| crystal | space group | method | result |
|---|---|---|---|
| rhombohedral TaNb3Se8 | No. 160 | rev-vdW-DF2 | conventional cell volume (hexagonal axes) 786.6 Å³; number of formula units Z 3; volume per atom 21.85 Å³ |
| orthorhombic Na5NiO2(CO3) | No. 25 | r²SCAN | conventional cell volume (Z = 1) 176.4 Å³ |
| orthorhombic RhAsS | No. 31 | PBEsol | conventional cell volume (6 atoms) 98.64 Å³ |
| LaF3 | P63/mmc | r²SCAN | conventional cell volume (Z = 2) 109.5 Å³ |